TlAlMo2O8 (thallium aluminum molybdenum oxide) (space group P-3m1) by r2SCAN -> unit cell volume (Z = 1) 197.5 Å³
BaSrHf2O6 (barium strontium hafnium oxide) (space group P4/mmm) by LDA -> unit cell volume 135.5 Å³, number of formula units Z 1
F4Ge (space group I-43m) by r2SCAN+D3(BJ) (remark: doubtful: two programs disagree under rev-vdW-DF2) -> unit cell volume (10 atoms) 145.4 Å³, volume per atom 14.54 Å³
β-O8U3 by r2SCAN+rVV10 -> unit cell volume (Z = 4) 670.6 Å³